r2SCAN predicts that Ni5SnS in P4/mmm has a hyperbolic spectral bandwidth Δ(ħω) of 0.00 eV and an average interband ε₂ between 800 and 2500 nm of 37.

r2SCAN predicts that Au1 Ca1 Ge1 Pd1 in P4/nmm, no. 129 has a hyperbolic spectral bandwidth Δ(ħω) of 0.00 eV and an average interband ε₂ between 800 and 2500 nm of 26.